C1 Co2 Sc1 (space group #180) by r2SCAN meta-GGA -> Co–C nearest-neighbor distance 1.86 Å, Sc–C nearest-neighbor distance 2.63 Å
Ag1 Sc1 Se2 (space group #164), Sc-site Ni (NiSc) by r²SCAN with HSE06 band edges -> charge-state transition level (-1/-3) referenced to the VBM 1.43 eV, charge-state transition level (-1/-3) under the CBM 0.08 eV